Q: What does LDA give for GaInN3Sc (space group P3m1)?
A: The volume per atom is 10.7 Å^3/atom.

Task: estimate the PBE result for B2Ir6Sn5 (space group P-62m).
Answer: calculated density 13.36 g cm⁻³, formation energy with respect to competing phases -6 meV per atom, atomization energy per atom 5.83 eV/atom and density of states at the Fermi level 0.23 per eV per atom